First-principles data

1. hexagonal close-packed technetium: SCAN unit cell volume (2 atoms) 28.16 Å³
2. Al2PSb (space group Ama2): DFT-PBEsol unit cell volume 785.1 Å³, number of atoms in the cell 32, volume per atom 24.53 Å³
3. Sr2LuF7 (space group I4mm): DFT-r2SCAN unit cell volume 276.4 Å³, number of atoms in the cell 20, volume per atom 13.82 Å³
4. γ-germanium nitride (space group Fd-3m, #227): DFT-PBE unit cell volume 575.1 Å³, number of atoms in the cell 56, volume per atom 10.27 Å³